Within r2SCAN+U, orthorhombic FeOF (space group #62) is found to have an energy above hull of 19 meV/atom and a density of 4.18 g/cm³. As measured, FeOF (rutile, P42/mnm) has a density of 4.58 g/cm³ (X-ray density, X-ray cell).
Within r2SCAN+rVV10, rhombohedral Rb-K-Ag-Bi compound Rb₂KAg₃Bi₂ (space group #166) is found to have an energy above hull of 29 meV/atom, a cohesive energy of 2.44 eV/atom, a density of 5.95 g/cm³ and a formation energy with spin-orbit coupling of -0.276 eV/atom.
Within r2SCAN+rVV10, trigonal Cs₃Bi₂I₆Cl₃ (space group #164) is found to have an energy above hull of 14 meV/atom, a cohesive energy of 2.76 eV/atom, a density of 4.80 g/cm³ and a formation energy with spin-orbit coupling of -1.275 eV/atom.
hexagonal cesium sodium arsenide Cs₂NaAs (space group #194) was studied in r2SCAN+rVV10, where its energy above hull equals 0.0 meV/atom, its cohesive energy equals 1.93 eV/atom and its density equals 3.87 g/cm³.